## AsHfTi (space group No. 139)
PET-OMAD-S (machine-learned potential) results
modulus of rigidity (Hill average): 63.38 GPa
isotropic Young's modulus in the Voigt–Reuss–Hill (VRH) scheme: 164.4 GPa
Poisson's ratio (Hill): 0.297
longitudinal sound velocity vl (polycrystalline): 4.709 km/s
polycrystalline transverse sound velocity: 2.531 km/s
Debye temperature ΘD from the average sound velocity: 328.1 K

## Cd2PCl2 (space group C2/m)
MACE-MPA-0 (machine-learned potential) results
remark: doubtful: it relaxed to a cell whose proportions differ from the given one's by over 8%
modulus of rigidity (Hill average): 11.26 GPa
isotropic Young's modulus in the Voigt–Reuss–Hill (VRH) scheme: 30.15 GPa
Poisson's ratio (Hill): 0.339
longitudinal sound velocity vl (polycrystalline): 3.339 km/s
polycrystalline transverse sound velocity: 1.647 km/s
Debye temperature ΘD from the average sound velocity: 185.5 K

## AlGa5N6 (space group No. 25)
PET-OMat-S (machine-learned potential) results
modulus of rigidity (Hill average): 109.5 GPa
isotropic Young's modulus in the Voigt–Reuss–Hill (VRH) scheme: 270.5 GPa
Poisson's ratio (Hill): 0.235
Vickers hardness HV from an empirical formula: 16.53 GPa
longitudinal sound velocity vl (polycrystalline): 7.584 km/s
polycrystalline transverse sound velocity: 4.462 km/s

## SrPb3Se4 (space group Cmmm)
DFT-PBEsol results
modulus of rigidity (Hill average): 27.77 GPa
isotropic Young's modulus in the Voigt–Reuss–Hill (VRH) scheme: 70.62 GPa
Poisson's ratio (Hill): 0.272
longitudinal sound velocity vl (polycrystalline): 3.466 km/s
polycrystalline transverse sound velocity: 1.941 km/s